First-principles data

Within r2SCAN, the (001) surface of Mg5In5Ga2 in C2/m (ending in half a plane of MgIn2 over Mg2In) is found to have an E_vac − EF of 4.0 eV.

Within r²SCAN with HSE06 band edges, a Sb-on-Se substitution in LiGeSe2 in P-1 (site 2i at 0.29 0.78 0.4, in the growth that favours it most) (remark: further charges may be stable) is found to have a defect formation energy at mid-gap of 1.05 eV.